Q: What does r2SCAN+rVV10 give for orthorhombic Sn3S (space group Pmm2)?
A: The width of hyperbolic range is 0.00 eV and the mean interband ε2 from 800 to 2500 nm is 30.

Task: estimate the r2SCAN result for Ca2Cu5Zn4 (space group Fmmm).
Answer: width of hyperbolic range 0.00 eV and mean interband ε2 from 800 to 2500 nm 44

Task: estimate the r2SCAN result for tetragonal Au4AgBa5 (space group P4/mmm).
Answer: width of hyperbolic range 0.00 eV and mean interband ε2 from 800 to 2500 nm 3.9

Q: What does r2SCAN give for trigonal Ga2Pd2YLa (space group P-3m1)?
A: The width of hyperbolic range is 0.00 eV and the mean interband ε2 from 800 to 2500 nm is 34.

Q: What does r2SCAN give for tetragonal RhMgAs (space group P4/nmm)?
A: The width of hyperbolic range is 0.00 eV and the mean interband ε2 from 800 to 2500 nm is 28.

Task: estimate the r2SCAN result for ZrNi6Sn (space group P4/mmm).
Answer: width of hyperbolic range 0.00 eV and mean interband ε2 from 800 to 2500 nm 49

Task: estimate the r2SCAN result for AgAuIn (space group P4/nmm).
Answer: width of hyperbolic range 0.00 eV and mean interband ε2 from 800 to 2500 nm 33

Q: What does r2SCAN give for monoclinic TlNaN (space group C2/m)?
A: The width of hyperbolic range is 0.43 eV and the mean interband ε2 from 800 to 2500 nm is 28.

Task: estimate the r2SCAN result for Ni2P (space group Pnma).
Answer: width of hyperbolic range 0.00 eV and mean interband ε2 from 800 to 2500 nm 25

Task: estimate the r2SCAN result for orthorhombic Ni3Sc2Ge4 (space group Cmce).
Answer: width of hyperbolic range 0.00 eV and mean interband ε2 from 800 to 2500 nm 38

Task: estimate the r2SCAN result for monoclinic In2Au3Sb2 (space group C2/m).
Answer: width of hyperbolic range 0.00 eV and mean interband ε2 from 800 to 2500 nm 45

Task: estimate the r2SCAN result for orthorhombic Pd5BaGe3 (space group Cmcm).
Answer: width of hyperbolic range 0.00 eV and mean interband ε2 from 800 to 2500 nm 40

Q: What does r2SCAN+U give for orthorhombic PtCuO2 (space group Pmmm)?
A: The width of hyperbolic range is 1.11 eV and the mean interband ε2 from 800 to 2500 nm is 7.4.

Task: estimate the r2SCAN result for trigonal GaPtNiSc (space group P-3m1).
Answer: width of hyperbolic range 0.00 eV and mean interband ε2 from 800 to 2500 nm 34

Task: estimate the r2SCAN result for Zr2TiNi2 (space group Immm).
Answer: width of hyperbolic range 0.00 eV and mean interband ε2 from 800 to 2500 nm 51

Task: estimate the r2SCAN result for Sc5Pt2Au (space group Pbam).
Answer: width of hyperbolic range 0.00 eV and mean interband ε2 from 800 to 2500 nm 35